r²SCAN+U predicts that Mn2HfWO8 (space group Cmmm) has a vibrational free energy at 50 K of 70 meV atom⁻¹, a vibrational free energy at 100 K of 68 meV atom⁻¹, a vibrational free energy at 200 K of 60 meV atom⁻¹, a vibrational free energy at 298 K of 44 meV atom⁻¹, a vibrational free energy at 600 K of -39 meV atom⁻¹ and a vibrational free energy at 1000 K of -205 meV atom⁻¹. r²SCAN+rVV10 predicts that K4CdCl6 (space group R-3c) has a vibrational free energy at 50 K of 23 meV atom⁻¹, a vibrational free energy at 100 K of 17 meV atom⁻¹, a vibrational free energy at 200 K of -7 meV atom⁻¹, a vibrational free energy at 298 K of -43 meV atom⁻¹, a vibrational free energy at 600 K of -198 meV atom⁻¹ and a vibrational free energy at 1000 K of -463 meV atom⁻¹. r2SCAN gives RbPdAlF6 (space group Pnma) a vibrational free energy at 50 K of 52 meV atom⁻¹, a vibrational free energy at 100 K of 48 meV atom⁻¹, a vibrational free energy at 200 K of 34 meV atom⁻¹, a vibrational free energy at 298 K of 10 meV atom⁻¹, a vibrational free energy at 600 K of -100 meV atom⁻¹ and a vibrational free energy at 1000 K of -304 meV atom⁻¹. r²SCAN+rVV10 predicts that InPSe3S (space group P1) has a vibrational free energy at 50 K of 35 meV atom⁻¹, a vibrational free energy at 100 K of 29 meV atom⁻¹, a vibrational free energy at 200 K of 8 meV atom⁻¹, a vibrational free energy at 298 K of -24 meV atom⁻¹, a vibrational free energy at 600 K of -163 meV atom⁻¹ and a vibrational free energy at 1000 K of -406 meV atom⁻¹. r²SCAN+U predicts that FeGeMoO6 (space group P4_2nm) has a vibrational free energy at 50 K of 75 meV atom⁻¹, a vibrational free energy at 100 K of 74 meV atom⁻¹, a vibrational free energy at 200 K of 68 meV atom⁻¹, a vibrational free energy at 298 K of 55 meV atom⁻¹, a vibrational free energy at 600 K of -19 meV atom⁻¹ and a vibrational free energy at 1000 K of -171 meV atom⁻¹. r2SCAN gives Ti5Ge3O (space group P6_3/mcm) a vibrational free energy at 50 K of 44 meV atom⁻¹, a vibrational free energy at 100 K of 43 meV atom⁻¹, a vibrational free energy at 200 K of 31 meV atom⁻¹, a vibrational free energy at 298 K of 10 meV atom⁻¹, a vibrational free energy at 600 K of -95 meV atom⁻¹ and a vibrational free energy at 1000 K of -292 meV atom⁻¹. r²SCAN+rVV10 gives CsBi2CuS4 (space group Cmc2_1) a vibrational free energy at 50 K of 24 meV atom⁻¹, a vibrational free energy at 100 K of 18 meV atom⁻¹, a vibrational free energy at 200 K of -9 meV atom⁻¹, a vibrational free energy at 298 K of -46 meV atom⁻¹, a vibrational free energy at 600 K of -203 meV atom⁻¹ and a vibrational free energy at 1000 K of -472 meV atom⁻¹. r²SCAN+rVV10 predicts that CsICl2 (cesium dichloroiodate) (space group R-3m) has a vibrational free energy at 50 K of 18 meV atom⁻¹, a vibrational free energy at 100 K of 9 meV atom⁻¹, a vibrational free energy at 200 K of -24 meV atom⁻¹, a vibrational free energy at 298 K of -67 meV atom⁻¹, a vibrational free energy at 600 K of -246 meV atom⁻¹ and a vibrational free energy at 1000 K of -543 meV atom⁻¹. r2SCAN predicts that TiSn2O6 (space group P4_2/mnm) has a vibrational free energy at 50 K of 71 meV atom⁻¹, a vibrational free energy at 100 K of 70 meV atom⁻¹, a vibrational free energy at 200 K of 63 meV atom⁻¹, a vibrational free energy at 298 K of 49 meV atom⁻¹, a vibrational free energy at 600 K of -29 meV atom⁻¹ and a vibrational free energy at 1000 K of -188 meV atom⁻¹. r2SCAN gives α-BP3N6 a vibrational free energy at 50 K of 126 meV atom⁻¹, a vibrational free energy at 100 K of 126 meV atom⁻¹, a vibrational free energy at 200 K of 123 meV atom⁻¹, a vibrational free energy at 298 K of 117 meV atom⁻¹, a vibrational free energy at 600 K of 74 meV atom⁻¹ and a vibrational free energy at 1000 K of -31 meV atom⁻¹. r2SCAN predicts that AgBiZnO4 (space group Imma) has a vibrational free energy at 50 K of 50 meV atom⁻¹, a vibrational free energy at 100 K of 46 meV atom⁻¹, a vibrational free energy at 200 K of 32 meV atom⁻¹, a vibrational free energy at 298 K of 8 meV atom⁻¹, a vibrational free energy at 600 K of -102 meV atom⁻¹ and a vibrational free energy at 1000 K of -306 meV atom⁻¹. r2SCAN gives ordered Ga1.5Al0.5O3 (space group R-3) a vibrational free energy at 50 K of 77 meV atom⁻¹, a vibrational free energy at 100 K of 76 meV atom⁻¹, a vibrational free energy at 200 K of 71 meV atom⁻¹, a vibrational free energy at 298 K of 59 meV atom⁻¹, a vibrational free energy at 600 K of -12 meV atom⁻¹ and a vibrational free energy at 1000 K of -160 meV atom⁻¹.